Calculated properties

Compound, Symmetry, Case, Functional, Result, experiment
Fe2Cu2Sr2Ba2O9, P4/mmm, -, r2SCAN, mass density 5.91 g/cm3; energy above the lowest-energy combination of other phases 26 meV per atom; cohesive energy of the solid 5.08 eV atom⁻¹, -
TlF3, Pnma, -, r2SCAN, mass density 8.66 g/cm3; energy above the lowest-energy combination of other phases -833 meV per atom; cohesive energy of the solid 3.19 eV atom⁻¹, density 8.7 g/cm³ (293 K)
ordered Rb0.5Na0.5NO3, Cm, -, r2SCAN, mass density 2.69 g/cm3; energy above the lowest-energy combination of other phases 28 meV per atom, -
SnRe3As6, R-3m, -, r²SCAN+rVV10, mass density 10.78 g/cm3; energy above the lowest-energy combination of other phases 21 meV per atom; cohesive energy of the solid 4.67 eV atom⁻¹, -
Rb2LuInF6, I4/m, -, r²SCAN+rVV10, mass density 4.90 g/cm3; energy above the lowest-energy combination of other phases 107 meV per atom; cohesive energy of the solid 4.71 eV atom⁻¹, -
TiMnK2Cl6, Pmc21, -, r²SCAN+U+rVV10, mass density 2.58 g/cm3; energy above the lowest-energy combination of other phases 9 meV per atom, -
UCuSb2, P21/m, -, r²SCAN+rVV10, mass density 9.86 g/cm3; energy above the lowest-energy combination of other phases -3 meV per atom; cohesive energy of the solid 4.38 eV atom⁻¹; density of states at the Fermi energy 0.44 per eV per atom, -
LuMgBC2, C2/m, -, r2SCAN, mass density 5.91 g/cm3; cohesive energy of the solid 5.82 eV atom⁻¹, -
ZnSnS2, Pbca, -, r2SCAN, mass density 4.17 g/cm3; cohesive energy of the solid 3.35 eV atom⁻¹, -
Ca5InGe2, I4/mcm, -, r2SCAN, mass density 3.26 g/cm3; cohesive energy of the solid 3.23 eV atom⁻¹, -
TaAg3S4, P-43m, -, r2SCAN, mass density 4.67 g/cm3; energy above the lowest-energy combination of other phases -25 meV per atom; cohesive energy of the solid 4.12 eV atom⁻¹, -
Cs3Sc2Cl9, P-3m1, -, r²SCAN+rVV10, mass density 3.31 g/cm3; energy above the lowest-energy combination of other phases 18 meV per atom; cohesive energy of the solid 4.14 eV atom⁻¹, -
Ge3Te2I2, R-3m, -, r²SCAN+rVV10, mass density 5.72 g/cm3; cohesive energy of the solid 3.00 eV atom⁻¹, -
InZn2CuSe4, I-42m, -, r²SCAN+rVV10, mass density 5.57 g/cm3; energy above the lowest-energy combination of other phases 5 meV per atom; cohesive energy of the solid 3.30 eV atom⁻¹, -
BiPaTh, I4/mmm, -, r²SCAN+rVV10, mass density 12.62 g/cm3; cohesive energy of the solid 5.64 eV atom⁻¹; density of states at the Fermi energy 1.40 per eV per atom, -
Na2AuAs, Cmcm, -, r2SCAN, mass density 5.89 g/cm3; energy above the lowest-energy combination of other phases -76 meV per atom; cohesive energy of the solid 2.70 eV atom⁻¹, -
OsCaLiH6, I-4m2, -, r2SCAN, mass density 4.51 g/cm3; energy above the lowest-energy combination of other phases 171 meV per atom; cohesive energy of the solid 3.21 eV atom⁻¹, -
GaFe3Mn6, I41md, -, r2SCAN, mass density 7.05 g/cm3; cohesive energy of the solid 3.62 eV atom⁻¹; density of states at the Fermi energy 0.593 per eV per atom, -
AuLaSb, P63/mmc, -, r2SCAN, mass density 9.34 g/cm3; energy above the lowest-energy combination of other phases -3 meV per atom; cohesive energy of the solid 4.42 eV atom⁻¹; density of states at the Fermi energy 0.04 per eV per atom, -
ordered TlMo3Te1.5S1.5, P-62m, NM calculation, r2SCAN, mass density 7.13 g/cm3; cohesive energy of the solid 4.35 eV atom⁻¹, -
ZnNi2Zr, Fm-3m, -, r2SCAN, mass density 8.22 g/cm3; energy above the lowest-energy combination of other phases 39 meV per atom; cohesive energy of the solid 4.51 eV atom⁻¹; density of states at the Fermi energy 0.65 per eV per atom, -
KIO3, Pc, -, r2SCAN, mass density 3.99 g/cm3; energy above the lowest-energy combination of other phases -95 meV per atom; cohesive energy of the solid 3.12 eV atom⁻¹, KIO3 (P1): density 3.93 g/cm³ (305 K)
Ba2AcBiO6, I4/m, -, r2SCAN, mass density 7.58 g/cm3; energy above the lowest-energy combination of other phases 8 meV per atom; cohesive energy of the solid 5.24 eV atom⁻¹, -
ZrNi2Ge2, I4/mmm, -, PBE, mass density 7.83 g/cm3; energy above the lowest-energy combination of other phases 58 meV per atom; cohesive energy of the solid 5.19 eV atom⁻¹; density of states at the Fermi energy 0.59 per eV per atom, -